InGa5Sb6 [P3m1] by PET-OMat-S+D3(BJ) (machine-learned potential) -> lowest optical phonon at the zone centre (negative if imaginary) 24.84 cm⁻¹, mean lattice thermal conductivity at 300 K 5.981 W/(m K), lattice thermal conductivity across the c axis at 300 K 6.639 W/(m K), lattice thermal conductivity along the c axis at 300 K 4.664 W/(m K), mean lattice thermal conductivity at 300 K with a single isotope of each element 6.044 W/(m K)
Ni2ZnAl2 [P-3m1] by PBEsol -> lowest optical phonon at the zone centre (negative if imaginary) 134.5 cm⁻¹
AlP [P4_2/mnm], uniaxially strained by -3% along [001] by PBEsol -> lowest optical phonon at the zone centre (negative if imaginary) 43.59 cm⁻¹, mean lattice thermal conductivity at 300 K 34.71 W/(m K), lattice thermal conductivity across the c axis at 300 K 30.73 W/(m K), lattice thermal conductivity along the c axis at 300 K 42.66 W/(m K), mean lattice thermal conductivity at 300 K with a single isotope of each element 34.71 W/(m K); vs expt.: unstrained AlP (zincblende, F-43m): thermal conductivity = 0.9 W/(cm K), thermal conductivity = 90 W/(m K) (298 K)
CoCuPd8 [Cmmm], 9 GPa by EAM (force field) -> lowest optical phonon at the zone centre (negative if imaginary) 93.70 cm⁻¹
In2AlGa3P6 [P1] by PBEsol -> lowest optical phonon at the zone centre (negative if imaginary) 64.44 cm⁻¹, mean electronic relative permittivity 10.46, long-wavelength refractive index (mean over directions) 3.234
Zn3Al [Cmmm] by r²SCAN -> lowest optical phonon at the zone centre (negative if imaginary) 88.31 cm⁻¹, electron-phonon coupling constant λ 0.499, electrons' mean free path at 300 K 13.77 nm
Sn3O4 [P21/c], -1% uniaxial strain along [001] by rVV10 -> lowest optical phonon at the zone centre (negative if imaginary) 69.92 cm⁻¹
CaSn2S3 [P-3m1] by PBEsol -> lowest optical phonon at the zone centre (negative if imaginary) 57.43 cm⁻¹
LuCuO2 [P6_3/mmc], (10-10) biaxial strain, ε = -0.5% by PBEsol -> lowest optical phonon at the zone centre (negative if imaginary) 26.02 cm⁻¹, mean electronic relative permittivity 5.261, long-wavelength refractive index (mean over directions) 2.294
VWSe3Te [P3m1] by rVV10 -> lowest optical phonon at the zone centre (negative if imaginary) 20.50 cm⁻¹
LiMgHgBi [F-43m] by PET-OMat-S (machine-learned potential) -> lowest optical phonon at the zone centre (negative if imaginary) 56.99 cm⁻¹
Hf3C2N [I4/mmm] by HISS -> lowest optical phonon at the zone centre (negative if imaginary) 141.7 cm⁻¹